Calculated properties

[r²SCAN+rVV10] C18H26K2N2O4S4 (P-1): E_exf (unrelaxed layer) = 25.6 meV/Å^2, bulk interlayer spacing = 6.05 Å, shortest distance between atoms in adjacent layers = 1.77 Å